We ran r²SCAN on LaMn2GeSi [I4mm] and found that its net magnetization is 0.00 μB/atom.
When Hf4ZnO2S [P-6m2] is calculated with r²SCAN, the average DOS within approximately ±0.2 eV of the Fermi level is 0.604 states/eV per atom.
We ran r2SCAN+rVV10 shifted to the HSE06 gap on C14H12N2O5 [P-1] and found that its zero-frequency electronic refractive index is 1.88, its high-frequency dielectric constant ε∞ is 3.53, its 589 nm refractive index is 2.00, its long-wavelength Δn is 0.697, its optical birefringence at 589 nm is 0.888 and its Abbe number is 7.6.
When kyanite (Al2SiO5) [P-1] is calculated with Boltzmann equation in r2SCAN, the fraction of the phonon thermal conductivity carried by interband tunneling at 600 K (r2SCAN BTE) is 13.84 %, the max/min LTC anisotropy at 600 K (DFT-r2SCAN + BTE) is 1.26, the minimum over directions of the lattice thermal conductivity κl at 600 K from r2SCAN Boltzmann transport is 9.71 W m⁻¹ K⁻¹, the average relative linewidth ⟨Γ/ω⟩ at 600 K from the r2SCAN phonon Boltzmann equation is 1.89 % and the Tr(κL)/3 (r2SCAN, T = 600 K) is 10.7 W m⁻¹ K⁻¹.
We ran r2SCAN+rVV10 with HSE06 band edges on orthorhombic La3TaO7(110) grown on monoclinic YNbO4(22-1) and found that its VBO (film − the substrate) is 1.31 eV and its CBO (film − the substrate) is 1.05 eV.
We ran r²SCAN on Ca5Al4 [C2/m] and found that its aluminum 3p occupation number per atom is 3.1 and its band center ε_3p − EF of occupied Al states is -1.41 eV.
We ran r2SCAN+U+rVV10 on C4H20MnN2O10S2 [P-1] and found that its specific heat capacity at constant volume cV (T = 298 K) is 1.06 J/g·K.
We ran HSE06+SOC on holes in BaHfN2 [P4/nmm] and found that its maximum power factor divided by relaxation time at room temperature is 22 ×10¹⁰ W/(m K² s), its maximum power factor divided by relaxation time at 600 K is 58 ×10¹⁰ W/(m K² s) and its maximum power factor divided by relaxation time at 900 K is 94 ×10¹⁰ W/(m K² s).
We ran HSE06+SOC on SrCaAs2 [P-62m] and found that its σa/τ (undoped, 300 K) is 1.8e-05 ×10¹⁸ per Ω m s, its σa/τ (undoped, 600 K) is 0.012 ×10¹⁸ per Ω m s, its σa/τ (undoped, 900 K) is 0.13 ×10¹⁸ per Ω m s, its ratio of c-axis electrical conductivity to relaxation time at room temperature without doping is 0.00013 ×10¹⁸ per Ω m s, its ratio of c-axis electrical conductivity to relaxation time at 600 K without doping is 0.10 ×10¹⁸ per Ω m s and its ratio of c-axis electrical conductivity to relaxation time at 900 K without doping is 1.2 ×10¹⁸ per Ω m s.
We ran r2SCAN with HSE06 band edges on the point defect C_O in Mg2B2O5 [P-1] (2i site at (0.06, 0.86, 0.3)) (remark: further charges may be stable) and found that its charge-state transition level (0/-1) referenced to the VBM is 3.14 eV, its charge-state transition level (0/-1) under the CBM is 4.04 eV, its charge-state transition level (-1/-2) referenced to the VBM is 5.51 eV and its charge-state transition level (-1/-2) under the CBM is 1.67 eV.
We ran r2SCAN+rVV10 on Si63H19N18 glass (mass density 2.310 g cm⁻³) (remark: a learned potential made the glass; this method failed its lab check; its conductivities tend to be low) and found that its kAF (T = 600 K) is 0.766 W m⁻¹ K⁻¹.
When Rh14IrPt [Amm2] is calculated with r²SCAN, the worst-axis ρ0λ is 5.45 ×10⁻¹⁶ Ω m².
When Nb2S9 (10-1) [P-1] (outermost layer S, subsurface S, S, S, S, S and 2 S) is calculated with r2SCAN+rVV10, the outward relaxation of surface S atoms relative to the slab center is 0.02 angstrom.
We ran r²SCAN on La2Pd3In4 [Pnma] and found that its K0 is 85 GPa.
We ran r2SCAN with HSE06 band edges on the point defect Cu_i in RhF3 [R-3c] and found that its number of unpaired electrons in the +1 charge state is 0.00 and its number of unpaired electrons in the 0 charge state is 1.
We ran Boltzmann equation in r2SCAN on PbMoO4 [I41/amd] (temperature: 300) and found that its average relative linewidth ⟨Γ/ω⟩ at room temperature from the r2SCAN phonon Boltzmann equation is 12.24 %.